DFT results

## orthorhombic black phosphorus
rVV10 results
volume of the conventional unit cell: 163.4 Å³
number of atoms in the cell: 8
volume per atom: 20.43 Å³

## ReNi4 [I4/m]
LDA results
unit cell volume (Z = 2): 107.9 Å³
volume per atom: 10.79 Å³